First-principles data

At the r2SCAN+rVV10 with HSE06 band edges level, the orthorhombic Zn2SnO4(010) [spinel (110)]/cubic MgO(100) interface shows an E_v(Zn2SnO4) - E_v(MgO) of 0.686 eV and an E_c(Zn2SnO4) - E_c(MgO) of -3.19 eV.

According to r2SCAN+rVV10 with HSE06 band edges, Pnma YScO3(001) on P-43m Cu3VSe4(110), fit 2 has an E_v(YScO3) - E_v(Cu3VSe4) of -1.81 eV and an E_c(YScO3) - E_c(Cu3VSe4) of 2.79 eV.